Simulation summary

## Y3LuPt4Sb4 [P-43m]
optB88-vdW results
remark: doubtful: it includes the strain energy of another functional's geometry
enthalpy of mixing ΔH$_{mix}$ from the F$\bar{4}$3m end members YPtSb and LuPtSb: 0.951 meV atom⁻¹